| Compound | Space group | Functional | Workfunction [eV] |
|---|---|---|---|
| (201) Ti4N surface | Cmmm, orthorhombic | r2SCAN meta-GGA | 4.25 |